Simulation summary

[r2SCAN] Pd9AuTe2 [P4/mmm]: atomic volume = 16.3 Å3/atom
[r2SCAN] NiIrAu [P4/nmm]: highest spin moment in any atom-centred sphere = 0.71 μ_B
[HSE06] CsTlFe2Cl8 [C2/m]: calculated minimum direct band gap = 3.40 eV, calculated band gap with SOC = 3.33 eV
[r²SCAN+U] Cs2CoF4 [I4/mmm]: 5p orbital population per Cs atom (occupied states) = 5.9, mean energy of the filled cesium 5p states measured from the valence band edge = -6.74 eV, 3d orbital population per Co atom (occupied states) = 7.1, mean energy of the filled cobalt 3d states measured from the valence band edge = -2.21 eV, 2p orbital population per F atom (occupied states) = 5.8, mean energy of the filled fluorine 2p states measured from the valence band edge = -3.09 eV
[r2SCAN] CaRhIn [Pnma]: ħω_p = 4.4 eV, root mean square electron velocity on the Fermi surface = 0.55 ×10⁶ m/s, logarithmic moment ωln of the Eliashberg function = 11 meV, ħω̄_2 = 14 meV, Eliashberg function moment 2∫ω α²F(ω) dω = 59 meV², median phonon energy weighted by α²F(ω)/ω = 10 meV
[PET-OMat-S (machine-learned potential)] PdPtS2 [Pmmm]: atomic volume = 19.2 Å3/atom
[PBEsol] Hf4ZnN2S [P-6m2] (remark: without LO-TO splitting): maximum zone-center phonon frequency (no LO-TO splitting) = 542 1/cm
[r²SCAN+rVV10] Rb3KTl2I6 [C2/m]: energy above the hull (EAH) = 11 meV per atom, E_coh = 2.77 eV/atom, theoretical density = 4.46 g/cm³, ΔEf with SOC = -1.329 eV/atom
[MACE-MPA-0 (machine-learned potential)] In5GaAl2O12 [P1]: atomic volume = 11.9 Å3/atom
[HSE06] TaGaF3 [Pm-3m] (remark: doubtful: it includes the strain energy of another functional's geometry): formation energy per atom = -1.35 eV/atom
[HSE06+SOC] Ta2Co2AlSb [I-42d]: S_undoped(900 K) with DOS scattering = -214 uV/K
[r2SCAN] Zr3GeO8 [I-42m], neutral V_{O}, site 8i at 0.21 0.21 0.41, O-rich: E_f (unrelaxed) = 5.31 eV, change in net magnetic moment = 0.0 μ_B
[r2SCAN] CrRh5Pt6 [Immm]: Fermi-level density of states g(EF) in the presence of SOC = 1.29 per eV per atom, SOC-corrected cohesive energy = 5.17 eV/atom
[r2SCAN] La4IrAl [F-43m]: number of interstitial electrons per formula unit = 0.04
[PBEsol] CaIn4Sb2 [R-3m]: calculated energy band gap = 0.00 eV
[LDA] HfAuIn [F-43m], neutral In vacancy: change in total cell magnetization due to one vacancy = 0.00 μ_B